DFT results

Formula & Space group & Method & Modulus of rigidity [GPa] & Young's modulus (Y) [GPa] & Poisson ratio & ρ [g cm⁻³] & Inverse volume compressibility [GPa] & Elastic anisotropy index Aᵁ \\
\hline
RuPtP & Pnma & r²SCAN & 80.6 & 217 & 0.35 & 12.4 & 235 & 2.2 \\